Computed values

Cu2GeTe3 (Cm, #8) / BLYP / cell volume (Z = 2) 367.1 Å³
TiW2C2 (Immm) / optB86b-vdW / unit cell volume 117.2 Å³ / number of atoms in the cell 10
Al4CuCoTa2 (R-3m, #166) / SevenNet-0 (machine-learned potential) / volume of the conventional unit cell (hexagonal axes) 356.5 Å³ / number of formula units Z 3 / volume per atom 14.86 Å³
CoFe2 (P-3m1, #164) / r2SCAN / unit cell volume (Z = 2) 68.46 Å³ / volume per atom 11.41 Å³
4H-ZnS (P63mc) / LDA / unit cell volume 149.7 Å³ / number of atoms in the cell 8
Sc2PAsO8 (Cmmm, #65) / HSE06 / unit cell volume 239.8 Å³ / number of atoms in the cell 24
IrCuAl2 (Cmme) / PET-OMAD-S (machine-learned potential) / unit cell volume (Z = 4) 211.6 Å³ / volume per atom 13.23 Å³
Ti2ZrHfGe2Si6 (C2, #5) / PBEsol / unit cell volume 368.2 Å³ / number of atoms in the cell 24
FeCrV2 (Fm-3m, #225) / HSE06 / unit-cell volume 185.6 Å³ / number of atoms in the cell 16
Hg6CdS7 (R3m, #160) / Stillinger-Weber (force field) / cell volume (hexagonal axes, Z = 3) 1054 Å³
Ce2Si2IBr (P3m1) / r2SCAN+rVV10 / unit-cell volume 167.6 Å³ / number of atoms in the cell 6
tetragonal BiOCl / PET-OMat-S (machine-learned potential) / cell volume (6 atoms) 120.4 Å³
Al2SbAs (P-4m2) / PBEsol / volume of the unit cell 103.5 Å³ / number of formula units Z 1 / volume per atom 25.89 Å³
Ga2Au2Sb (P6_3/mmc, #194) / r2SCAN / cell volume (Z = 2) 209.7 Å³ / volume per atom 20.97 Å³
Ni3CoSi8 (Cmmm, #65) / PBEsol / volume of the conventional unit cell 306.8 Å³ / number of atoms in the cell 24 / volume per atom 12.78 Å³
BiNi6V (P4/mmm, #123) / LDA / unit cell volume 94.49 Å³ / number of formula units Z 1